Simulation summary

r2SCAN+rVV10 predicts that C2H4AgN3S2 in P21/c has an electric field gradient V_zz at Ag of -9.77 ×10²¹ V/m² and a η_Q(Ag) of 0.30.

r²SCAN predicts that lanthanum copper oxyselenide in P4/nmm, #129 has an electric field gradient V_zz at Se of -0.55 ×10²¹ V/m² and a η_Q(Se) of 0.00.

r2SCAN+rVV10 gives Pb3SnCl8 in C2, #5 an electric field gradient V_zz at Sn of 7.55 ×10²¹ V/m² and a η_Q(Sn) of 0.97.

r2SCAN+rVV10 predicts that K2Ag2GeBr6 in C2/m, #12 has an electric field gradient V_zz at Ge of 2.57 ×10²¹ V/m², a η_Q(Ge) of 0.20, a size of the Ge NMR quadrupolar coupling C_Q of 12.2 MHz and a highest Ge NQR frequency of 2.02 MHz.

r²SCAN predicts that La2PdSi3 in Imm2, #44 has an electric field gradient V_zz at Pd of 18.1 ×10²¹ V/m², a η_Q(Pd) of 0.09, a size of the Pd NMR quadrupolar coupling C_Q of 290 MHz and a highest Pd NQR frequency of 86.7 MHz.

r²SCAN predicts that Cs2BO2(OH) in Pnma, #62 has an electric field gradient V_zz at H of 2.89 ×10²¹ V/m², a η_Q(H) of 0.04, a size of the H NMR quadrupolar coupling C_Q of 0.200 MHz, a highest H NQR frequency of 0.152 MHz, an electric field gradient V_zz at B of 2.45 ×10²¹ V/m² and a η_Q(B) of 0.75.

r²SCAN gives LaFeSiN in P4/nmm, #129 an electric field gradient V_zz at La of -4.14 ×10²¹ V/m², a η_Q(La) of 0.00, a size of the La NMR quadrupolar coupling C_Q of 20.6 MHz, a highest La NQR frequency of 4.42 MHz, an electric field gradient V_zz at Fe of -3.75 ×10²¹ V/m² and a η_Q(Fe) of 0.00.

r2SCAN+rVV10 predicts that RbAuTe in P63/mmc, #194 has an electric field gradient V_zz at Rb of -1.85 ×10²¹ V/m², a η_Q(Rb) of 0.00, a size of the Rb NMR quadrupolar coupling C_Q of 5.97 MHz, a highest Rb NQR frequency of 2.99 MHz, an electric field gradient V_zz at Te of -40.6 ×10²¹ V/m² and a η_Q(Te) of 0.00.

r²SCAN gives ScMg3Ag in C2/m, #12 an electric field gradient V_zz at Sc of -1.31 ×10²¹ V/m², a η_Q(Sc) of 0.92, a size of the Sc NMR quadrupolar coupling C_Q of 6.97 MHz, a highest Sc NQR frequency of 1.36 MHz, an electric field gradient V_zz at Ag of 2.28 ×10²¹ V/m² and a η_Q(Ag) of 0.93.

r2SCAN+rVV10 gives CaBiInBr6 in P-31c, #163 an electric field gradient V_zz at Br of 19.9 ×10²¹ V/m², a η_Q(Br) of 0.61, a size of the Br NMR quadrupolar coupling C_Q of 149 MHz and a highest Br NQR frequency of 78.8 MHz.

r²SCAN predicts that CrCu7 in Fm-3m, #225 has an electric field gradient V_zz at Cr of 0.00 ×10²¹ V/m².

r2SCAN+rVV10 predicts that C2H6F3NOSi in P21/c, #14 has an electric field gradient V_zz at O of 21.9 ×10²¹ V/m², a η_Q(O) of 0.39, a size of the O NMR quadrupolar coupling C_Q of 13.6 MHz and a highest O NQR frequency of 3.96 MHz.

r²SCAN predicts that Y3NiIn3Si2 in P-62m has an electric field gradient V_zz at Y of -1.40 ×10²¹ V/m², a η_Q(Y) of 0.58, an electric field gradient V_zz at Ni of 1.52 ×10²¹ V/m², a η_Q(Ni) of 0.00, a size of the Ni NMR quadrupolar coupling C_Q of 5.96 MHz and a highest Ni NQR frequency of 2.98 MHz.

r²SCAN gives Sc3Rh2Ag in P4/mmm, #123 an electric field gradient V_zz at Rh of 0.47 ×10²¹ V/m², a η_Q(Rh) of 0.00, an electric field gradient V_zz at Ag of 1.48 ×10²¹ V/m² and a η_Q(Ag) of 0.00.

r2SCAN+U predicts that brannerite-type cobalt metavanadate has an electric field gradient V_zz at Co of 8.57 ×10²¹ V/m², a η_Q(Co) of 0.60, a size of the Co NMR quadrupolar coupling C_Q of 87.0 MHz, a highest Co NQR frequency of 17.9 MHz, an electric field gradient V_zz at V of 5.57 ×10²¹ V/m² and a η_Q(V) of 0.45.

r²SCAN gives La3Ru4Ge4 in I-43m, #217 an electric field gradient V_zz at La of -27.5 ×10²¹ V/m², a η_Q(La) of 0.00, a size of the La NMR quadrupolar coupling C_Q of 137 MHz, a highest La NQR frequency of 29.4 MHz, an electric field gradient V_zz at Ru of -2.04 ×10²¹ V/m² and a η_Q(Ru) of 0.00.

r²SCAN predicts that ordered Hf0.5Zr0.5 in Pmma, #51 has an electric field gradient V_zz at Hf of 9.26 ×10²¹ V/m², a η_Q(Hf) of 0.16, a size of the Hf NMR quadrupolar coupling C_Q of 755 MHz, a highest Hf NQR frequency of 161 MHz, an electric field gradient V_zz at Zr of 4.74 ×10²¹ V/m² and a η_Q(Zr) of 0.17.

r²SCAN predicts that lanthanum calcium oxyborate in Cm, #8 has an electric field gradient V_zz at La of 12.6 ×10²¹ V/m², a η_Q(La) of 0.84, a size of the La NMR quadrupolar coupling C_Q of 62.8 MHz and a highest La NQR frequency of 12.4 MHz.

r²SCAN gives Ta2Nb5 in R-3m an electric field gradient V_zz at Ta of 2.59 ×10²¹ V/m², a η_Q(Ta) of 0.00, a size of the Ta NMR quadrupolar coupling C_Q of 199 MHz and a highest Ta NQR frequency of 42.6 MHz.

r²SCAN gives Ni5RhSe8 in F-43m, #216 an electric field gradient V_zz at Rh of 0.00 ×10²¹ V/m².

r²SCAN predicts that CsTlGeF6 in P312, #149 has an electric field gradient V_zz at Ge of 0.47 ×10²¹ V/m², a η_Q(Ge) of 0.00, a size of the Ge NMR quadrupolar coupling C_Q of 2.23 MHz, a highest Ge NQR frequency of 0.372 MHz, an electric field gradient V_zz at F of 13.3 ×10²¹ V/m² and a η_Q(F) of 0.11.

r²SCAN predicts that Ti3VNi12 in P4/mmm, #123 has an electric field gradient V_zz at V of -1.81 ×10²¹ V/m², a η_Q(V) of 0.00, a size of the V NMR quadrupolar coupling C_Q of 2.27 MHz and a highest V NQR frequency of 0.487 MHz.

r²SCAN gives Hf2Co3Ni in R-3m an electric field gradient V_zz at Hf of -2.85 ×10²¹ V/m², a η_Q(Hf) of 0.00, a size of the Hf NMR quadrupolar coupling C_Q of 233 MHz, a highest Hf NQR frequency of 49.9 MHz, an electric field gradient V_zz at Co of 2.44 ×10²¹ V/m² and a η_Q(Co) of 0.43.

r2SCAN+rVV10 predicts that Pb2YUS6 in R3, #146 has an electric field gradient V_zz at Y of 1.72 ×10²¹ V/m² and a η_Q(Y) of 0.00.